According to HSE, GdCuO3 [R-3c, no. 167] has an average altermagnetic spin splitting (HSE06) of 0.028 eV.
According to HSE, LaTiO3 [R-3c] has an average altermagnetic spin splitting (HSE06) of 0.003 eV.
According to HSE, FeMoO4F [C2/c, no. 15] has an average altermagnetic spin splitting (HSE06) of 0.041 eV.